Simulation summary

When Al4 Ir2 La1 Rh1 in R3̄m, no. 166 is calculated with r²SCAN, the N(E_F) including spin-orbit coupling is 0.36 per eV per atom and the cohesive energy including spin-orbit coupling is 5.47 eV per atom.

We ran r²SCAN on Ga3 Ir2 Li3 in R3m, no. 160 and found that its N(E_F) including spin-orbit coupling is 0.30 per eV per atom.

We ran r²SCAN on La2 Ni1 Rh1 Sn4 in Amm2, no. 38 and found that its N(E_F) including spin-orbit coupling is 0.46 per eV per atom.

When NiPtIrO6 in P-31c is calculated with r²SCAN, the N(E_F) including spin-orbit coupling is 0.33 per eV per atom and the cohesive energy including spin-orbit coupling is 4.44 eV per atom.

We ran r²SCAN on Al4 Cu2 Hf1 Sc1 in Amm2, no. 38 and found that its N(E_F) including spin-orbit coupling is 0.49 per eV per atom and its cohesive energy including spin-orbit coupling is 4.45 eV per atom.

We ran r2SCAN+rVV10 on As2 I1 Te1 in R3̄m, no. 166 and found that its N(E_F) including spin-orbit coupling is 0.02 per eV per atom.

We ran r²SCAN on Au7 Ba1 Cu5 in Imm2, no. 44 and found that its N(E_F) including spin-orbit coupling is 0.23 per eV per atom.

We ran r²SCAN on Ca1 Hf4 Pd5 in P4/mmm, no. 123 and found that its N(E_F) including spin-orbit coupling is 0.80 per eV per atom.

When Cu1 Mn1 Pt3 in Cmcm, no. 63 is calculated with r²SCAN, the N(E_F) including spin-orbit coupling is 0.49 per eV per atom and the cohesive energy including spin-orbit coupling is 4.90 eV per atom.

When Au3 Pt2 Sr1 in P6/mmm, no. 191 is calculated with r²SCAN, the N(E_F) including spin-orbit coupling is 0.43 per eV per atom.

We ran r²SCAN on Nb4 Si3 W1 in I4/mcm, no. 140 and found that its N(E_F) including spin-orbit coupling is 0.63 per eV per atom and its cohesive energy including spin-orbit coupling is 6.50 eV per atom.

When Au1 Cu3 Mg4 in P4/mmm, no. 123 is calculated with r²SCAN, the N(E_F) including spin-orbit coupling is 0.28 per eV per atom.

We ran r²SCAN on B1 Ir2 La1 Zn2 in P4/mmm, no. 123 and found that its N(E_F) including spin-orbit coupling is 0.19 per eV per atom and its cohesive energy including spin-orbit coupling is 4.91 eV per atom.

We ran r²SCAN on Ca3Pt4Si4 in Immm and found that its N(E_F) including spin-orbit coupling is 0.48 per eV per atom and its cohesive energy including spin-orbit coupling is 5.08 eV per atom.

When Mg2 Pt1 Rh2 Sc5 in P4/mbm, no. 127 is calculated with r²SCAN, the N(E_F) including spin-orbit coupling is 0.85 per eV per atom and the cohesive energy including spin-orbit coupling is 4.59 eV per atom.

We ran r²SCAN on Au1 N1 Nb2 Ti1 in P4/mmm, no. 123 and found that its N(E_F) including spin-orbit coupling is 0.51 per eV per atom.